Simulation summary

| compound | space group | functional | remark | elastic constant C33 [GPa] | elastic constant C44 [GPa] | Drude plasma energy (mean over directions) [eV] | Drude plasma energy (in the basal plane) [eV] | Drude plasma energy (along c) [eV] | resistivity times mean free path, ρλ (mean over directions) [10⁻¹⁶ Ω m²] |
|---|---|---|---|---|---|---|---|---|---|
| RhIn₂ | I4/mcm, no. 140 | r²SCAN | doubtful | 225.5 | 42.53 | 6.101 | 6.673 | 4.754 | 11.45 |